DFT results

We ran r2SCAN on CaAl2Si2 (P-3m1) and found that its crystal density is 2.37 g cm⁻³, its energy above the convex hull of competing phases is -69 meV per atom, its cohesion energy is 4.08 eV/atom and its DOS at the Fermi level is 0.09 per eV per atom. We ran r²SCAN+D4 on Ar1 Cu1 F1 (P4/nmm) and found that its crystal density is 3.12 g cm⁻³ and its DOS at the Fermi level is 0.10 per eV per atom. We ran r2SCAN on AlB2-type YSi$_{2}$ and found that its crystal density is 4.20 g cm⁻³, its energy above the convex hull of competing phases is 96 meV per atom, its cohesion energy is 5.03 eV/atom and its DOS at the Fermi level is 0.61 per eV per atom. Experiment gives YSi2 (P6/mmm) a density of 4.265 g/cm³ (hexagonal, X-ray). When PtAuZn2 (P4/mmm) is calculated with r2SCAN, the crystal density is 14.57 g cm⁻³, the energy above the convex hull of competing phases is 16 meV per atom, the cohesion energy is 3.43 eV/atom and the DOS at the Fermi level is 0.25 per eV per atom. When titanium indium boride (Ti$_{2}$InB$_{2}$) (P6$_{3}$/mmc) is calculated with r2SCAN, the crystal density is 5.98 g cm⁻³, the energy above the convex hull of competing phases is -26 meV per atom, the cohesion energy is 5.63 eV/atom and the DOS at the Fermi level is 0.30 per eV per atom. We ran r2SCAN on RbNa2AlH6 (R3m) and found that its crystal density is 2.12 g cm⁻³, its energy above the convex hull of competing phases is 29 meV per atom and its cohesion energy is 2.32 eV/atom. When Ruddlesden–Popper Na$_{2}$Gd$_{2}$Ti$_{3}$O$_{10}$ is calculated with r2SCAN, the crystal density is 5.40 g cm⁻³ and the cohesion energy is 6.31 eV/atom. When Lu5YCu4 (P4mm) is calculated with r2SCAN, the crystal density is 9.42 g cm⁻³, the energy above the convex hull of competing phases is 34 meV per atom, the cohesion energy is 4.32 eV/atom and the DOS at the Fermi level is 0.69 per eV per atom. We ran r2SCAN on LiMgF3 (R3c) and found that its crystal density is 2.97 g cm⁻³, its energy above the convex hull of competing phases is 13 meV per atom and its cohesion energy is 4.74 eV/atom. When KAg2FeV2O8 (P-3m1) is calculated with r²SCAN+rVV10, the crystal density is 4.89 g cm⁻³, the energy above the convex hull of competing phases is 27 meV per atom and the cohesion energy is 5.11 eV/atom. When NaMo3S6 (P6322) is calculated with r²SCAN+rVV10, the crystal density is 4.26 g cm⁻³, the energy above the convex hull of competing phases is 52 meV per atom, the cohesion energy is 4.73 eV/atom and the DOS at the Fermi level is 0.62 per eV per atom. When silver vanadium oxide (AgVO$_{3}$) (C2/m) (non-spin-polarized) is calculated with PBE, the crystal density is 1.16 g cm⁻³ and the cohesion energy is 5.13 eV/atom. Experimentally, AgVO3 (orthorhombic) has a density of 5200 kg/m³. We ran r²SCAN+rVV10 on rubidium sodium silver arsenide (RbNa$_{2}$Ag$_{3}$As$_{2}$) (R-3m) and found that its crystal density is 5.17 g cm⁻³, its energy above the convex hull of competing phases is -4 meV per atom and its cohesion energy is 2.72 eV/atom. We ran r2SCAN on potassium lithium gallium hydride (KLiGa$_{2}$H$_{8}$) (R-3) and found that its crystal density is 2.08 g cm⁻³, its energy above the convex hull of competing phases is 11 meV per atom and its cohesion energy is 2.43 eV/atom. When Tl2CrF6 (P-3m1) is calculated with r2SCAN, the crystal density is 6.75 g cm⁻³ and the cohesion energy is 3.93 eV/atom. When Cl2 Hf1 O4 Y2 (I4/mmm) is calculated with r²SCAN+D4, the crystal density is 5.94 g cm⁻³ and the energy above the convex hull of competing phases is 62 meV per atom. We ran r2SCAN on barium palladium hydride (Ba$_{2}$PdH$_{6}$) (Cmce) and found that its crystal density is 4.96 g cm⁻³, its energy above the convex hull of competing phases is -53 meV per atom and its cohesion energy is 3.04 eV/atom. When As1 Ge4 Te5 (Imm2) is calculated with r²SCAN+rVV10, the crystal density is 6.26 g cm⁻³, the cohesion energy is 3.20 eV/atom and the DOS at the Fermi level is 0.27 per eV per atom. We ran r2SCAN on Cs2InBSe5 (Cc) and found that its crystal density is 4.30 g cm⁻³, its energy above the convex hull of competing phases is 52 meV per atom and its cohesion energy is 3.37 eV/atom. When fcc ScH$_{2}$ is calculated with PBEsol, the crystal density is 2.957 g cm⁻³, the mean NN distance is 2.046 Å, the unit-cell parameter a is 4.726 Å and the average nearest-neighbor distance at the 8-coordinate Sc site is 2.046 Å. Experiment gives ScH2 (Fm-3m) a density of 2.851 g/cm³ (X-ray) and a = 4.783 Å (cubic). We ran r²SCAN+rVV10 on As1 S2 Tl1 (R-3) and found that its crystal density is 5.29 g cm⁻³, its energy above the convex hull of competing phases is 42 meV per atom and its cohesion energy is 3.18 eV/atom. In experiments on As1 S2 Tl1 (phase not stated), the density is 5.53 g/cm³. We ran r²SCAN+D4 on F3 Sb1 (Pnma) and found that its crystal density is 4.73 g cm⁻³ and its energy above the convex hull of competing phases is 6 meV per atom. Measurements on F3 Sb1 (Ama2) find a density of 4.38 g/cm³ (288 to 298 K). When Ca1 Ga1 O6 Sb1 Sr1 (R3) is calculated with r2SCAN, the crystal density is 5.81 g cm⁻³, the energy above the convex hull of competing phases is 22 meV per atom and the cohesion energy is 5.09 eV/atom. When CaFeO3 (Pnma) is calculated with r²SCAN+U, the crystal density is 4.46 g cm⁻³, the energy above the convex hull of competing phases is -18 meV per atom and the DOS at the Fermi level is 0.12 per eV per atom. We ran PBE on SrYbSn (Pnma) and found that its crystal density is 6.03 g cm⁻³, its energy above the convex hull of competing phases is -16 meV per atom, its cohesion energy is 2.79 eV/atom and its DOS at the Fermi level is 0.30 per eV per atom. We ran r2SCAN on TiW3P4 (Pm) and found that its crystal density is 10.17 g cm⁻³, its energy above the convex hull of competing phases is 35 meV per atom, its cohesion energy is 5.88 eV/atom and its DOS at the Fermi level is 0.51 per eV per atom. When intermetallic SrHgZn (P6$_{3}$/mmc) is calculated with r2SCAN, the crystal density is 7.33 g cm⁻³, the energy above the convex hull of competing phases is 23 meV per atom, the cohesion energy is 1.67 eV/atom and the DOS at the Fermi level is 0.60 per eV per atom. When intermetallic Co$_{2}$Ni$_{3}$Zn$_{5}$ (C222$_{1}$) is calculated with r2SCAN, the crystal density is 8.50 g cm⁻³, the energy above the convex hull of competing phases is 94 meV per atom, the cohesion energy is 3.16 eV/atom and the DOS at the Fermi level is 0.55 per eV per atom. We ran r2SCAN on Mg2AgH (I-4m2) and found that its crystal density is 4.25 g cm⁻³, its energy above the convex hull of competing phases is 149 meV per atom, its cohesion energy is 2.22 eV/atom and its DOS at the Fermi level is 0.18 per eV per atom. When lithium indium telluride (Li$_{5}$In$_{2}$Te) (P3m1) is calculated with r²SCAN+rVV10, the crystal density is 3.93 g cm⁻³, the energy above the convex hull of competing phases is 101 meV per atom, the cohesion energy is 2.56 eV/atom and the DOS at the Fermi level is 0.19 per eV per atom. We ran r2SCAN on Pb2SiO4 (R3) and found that its crystal density is 6.38 g cm⁻³ and its energy above the convex hull of competing phases is 74 meV per atom. When Pb2SiO4 (P2/m) is measured, the density is 7.6 g/cm³. We ran r²SCAN+U on cesium manganese palladium chloride (Cs$_{2}$MnPdCl$_{6}$) (P4/mmm) and found that its crystal density is 4.07 g cm⁻³, its energy above the convex hull of competing phases is 21 meV per atom and its DOS at the Fermi level is 0.09 per eV per atom.